DFT results

We ran DFT (r2SCAN) on Cs2CuMnI2Cl4 [Fmmm] and found that its theoretical bandgap is 0.47 eV.
We ran DFT (r2SCAN) on Zr4MoN4 [I4/m] (+1.5% biaxial strain in the (001) plane, other dimensions held) and found that its theoretical bandgap is 0.00 eV.
We ran r²SCAN50 on rhombohedral cadmium hafnate [R-3] and found that its theoretical bandgap is 7.92 eV.
We ran r²SCANh on cubic Mg27Se26S [Fm-3m] and found that its theoretical bandgap is 3.03 eV.
When tetragonal Ba2ZnAg3Sn4 [P-4m2] is calculated with optB88-vdW, the theoretical bandgap is 0.00 eV.
We ran hybrid DFT (HSE06) on triclinic C38H18O12S2 [P-1] and found that its theoretical bandgap is 2.41 eV.
When monoclinic Al32AsP31 [Pm] is calculated with an optimally tuned hybrid with spin-orbit coupling, the theoretical bandgap is 2.21 eV.
When orthorhombic TiGe3 [Cmcm] is calculated with WC, the theoretical bandgap is 0.00 eV.
We ran DFT (LDA) on tetragonal Nb2PtAu [I4/mmm] and found that its theoretical bandgap is 0.00 eV.
We ran DFT (r2SCAN) on orthorhombic CaAg2In3 [Immm] and found that its theoretical bandgap is 0.00 eV.
We ran hybrid DFT (HSE06) on rhombohedral KCeIn2Br6 [R3] and found that its theoretical bandgap is 3.93 eV.
When orthorhombic Zn2Ni11O13 [Immm] is calculated with r²SCAN+U, the theoretical bandgap is 3.11 eV.